* Cu2ScCaGe2 (11-20) in P-3m1, t_film = 8.4 Å: LDA work function 4.08 eV
* barium cyanamide (BaCN2) in R-3m: r²SCAN mean electron mass 0.59 electron masses
* InCsBr3 in Imm2, (001) plane strained biaxially by -4.5%: r²SCAN lowest optical phonon at the zone centre (negative if imaginary) 17.82 cm⁻¹, mean electronic relative permittivity 2.955, long-wavelength refractive index (mean over directions) 1.719
* crystalline W3YC4 on a-Al2O3, with 4.5 O/nm² at the interface: r2SCAN with HSE06 band edges (remark: a learned potential made the glass; doubtful) hole barrier 4.096 eV
* interface between Ru(0001) and HfO2(−111) (baddeleyite type): r2SCAN+rVV10 spacing 1.89 Å
* IrNi8 (301) in I4/mmm, top layer IrNi8, then IrNi8: r²SCAN outer atoms move out from slab middle (Ni) -0.04 Å, outer atoms move out from slab middle (Ir) -0.02 Å
* t-HfO2(100)/pyrochlore Gd2Sn2O7(110), lattice match 2: r2SCAN+rVV10 work of separation 1.91 J/m², shortest distance across 1.96 Å, interface dipole 0.190 eV
* V3K2Br8 in C2/m: r2SCAN+U+rVV10 energy above hull 41 meV/atom, density 3.68 g/cm³
* SnBa2SbO6 in Fm-3m: r2SCAN+rVV10 bulk modulus 153 GPa
* chalcopyrite CdSiSb2, holes: HSE06 + spin-orbit coupling Seebeck coefficient at 900 K (doping 1e+18 per cm³) 526 μV/K, Seebeck coefficient at 900 K (doping 1e+19 per cm³) 357 μV/K, Seebeck coefficient at 900 K (doping 1e+20 per cm³) 191 μV/K, Seebeck coefficient at 900 K (doping 1e+21 per cm³) 82 μV/K
* chalcopyrite copper gallium telluride, point defect Mn_Cu, 1/8 substitution: r2SCAN+rVV10 net spin moment of the cell 4.074 μB, largest spin moment on one atom 4.241 μB
* InAgSeTe in R3m, point defect S_Te, 1/7 substitution: vdW-DF-cx density of states within about 0.4 eV of the Fermi level 0.265 states/eV per atom
* CrTiC2 in P63/mmc: r²SCAN smallest cell that fits diamond(001) within 2% 51 Å², strain at the best simple match to diamond(001) 14.4 %
* OsCuKBr6 in P312: HSE06 theoretical band gap 0.66 eV
* SnZr2Se3S3 in P1: MACE-MPA-0+D3(BJ) (machine-learned potential) lowest optical phonon at the zone centre (negative if imaginary) 52.90 cm⁻¹
* triuranium octoxide (U3O8) in Cmmm, initial space group Cmmm: BEEF-vdW net moment 0.18 μB per atom
* Mg2Sr3As4 in C2/m: r2SCAN+rVV10 permittivity at 633 nm (ε1) 11, permittivity at 633 nm (ε2) 1.7
* W2TeSeS2 in P3m1: r2SCAN+rVV10 elastic constant (C11) 212 GPa, elastic constant (C12) 48.2 GPa, elastic constant (C13) 11.1 GPa, elastic constant (C33) 50.8 GPa, elastic constant (C44) 16.2 GPa, elastic constant (C14) -0.1 GPa
* NiTe2O5 in Pnma: HSE06 theoretical least direct gap 3.86 eV, theoretical band gap with spin-orbit coupling 3.80 eV
* HfSn2SiO8 in Immm, neutral O vacancy (next to 1 Si and 2 Sn), 24-atom cell: LMBJ theoretical widest gap near the Fermi level 2.656 eV, theoretical gap between filled and empty levels 2.656 eV
* RuCo3Zr4 in Pmmm: r²SCAN volume 16.8 Å³ per atom
* TaTiMnO6 in P42nm: r2SCAN+U energy above hull 15 meV/atom, density 6.41 g/cm³, formation energy with spin-orbit coupling -2.893 eV/atom
* antifluorite sodium sulfide in Fm-3m, point defect N_S, defect formation energy minimized over growth conditions: r2SCAN with HSE06 band edges formation energy with Fermi level in mid gap 2.42 eV
* GaSr6Si2 in Immm: r²SCAN electrons outside the atoms per formula unit 0.62
* ZrNpCaO6 in P-31c: r²SCAN site moments (Np) 1.01 μB, site moments (O) -0.04 μB
* In2Pr2BaO7 in P42/mnm: r²SCAN bulk modulus 139 GPa
* Heusler GaRu2V (110), t_film = 8.4 Å: r2SCAN+SOC work function 4.67 eV
* defect chalcopyrite cadmium gallium telluride: r2SCAN+rVV10 mean phonon frequency (Cd) 96 cm-1, mean phonon frequency (Ga) 162 cm-1, mean phonon frequency (Te) 107 cm-1
* SnNb5Ge2 in I4/mcm: r²SCAN states at the Fermi level per eV per atom of its element (Nb 4d) 0.68, states at the Fermi level per eV per atom of its element (Sn 5s) 0.006, states at the Fermi level per eV per atom of its element (Sn 5p) 0.062, states at the Fermi level per eV per atom of its element (Ge 4s) 0.004, states at the Fermi level per eV per atom of its element (Ge 4p) 0.089
* AlAu5 in P4/mmm: PBEsol density of states within about 0.2 eV of the Fermi level 0.273 states/eV per atom
* Ga2MgGeN4 in Pmm2: HISS bulk modulus 189 GPa
* niobium trisulfide-I: r2SCAN+rVV10 mean on site force constant (Nb) 328 N/m, mean on site force constant (S) 184 N/m